Computed values

| Compound | Symmetry | Functional | Result |
|---|---|---|---|
| Ge4 Ir4 La3 | Immm | r²SCAN | mean Bader charge (La) 1.61 e; mean Bader charge (Ir) -1.10 e; mean Bader charge (Ge) -0.11 e |
| C1 In1 Na2 O7 P1 | P2_1/m | r²SCAN | mean Bader charge (Na) 0.90 e; mean Bader charge (In) 2.05 e; mean Bader charge (C) 2.35 e; mean Bader charge (P) 3.88 e; mean Bader charge (O) -1.44 e |
| Ba3 Cl2 N3 Ta1 | P6_3cm | r²SCAN | mean Bader charge (Ba) 1.49 e; mean Bader charge (Ta) 2.34 e; mean Bader charge (N) -1.72 e; mean Bader charge (Cl) -0.83 e |
| As4 Hf1 Ni1 Pd3 Ti2 | Pm | r²SCAN | mean Bader charge (Hf) 1.79 e; mean Bader charge (Ti) 1.45 e; mean Bader charge (Ni) -0.13 e; mean Bader charge (Pd) -0.46 e; mean Bader charge (As) -0.79 e |
| Au2 Pd2 Sn1 | Imma | r²SCAN | mean Bader charge (Pd) -0.16 e; mean Bader charge (Au) -0.27 e; mean Bader charge (Sn) 0.87 e |
| Al1 Ca6 Cu2 | Immm | r²SCAN | mean Bader charge (Ca) 1.17 e; mean Bader charge (Cu) -1.75 e; mean Bader charge (Al) -2.64 e |
| PbCu2(TeO3)2Cl2 | P21 | r2SCAN+U | mean Bader charge (Pb) 1.49 e; mean Bader charge (Cu) 1.20 e; mean Bader charge (Te) 2.34 e; mean Bader charge (Cl) -0.69 e; mean Bader charge (O) -1.20 e |
| In2 Sc5 Si1 | I4/mcm | r²SCAN | mean Bader charge (Sc) 1.31 e; mean Bader charge (In) -2.29 e; mean Bader charge (Si) -1.97 e |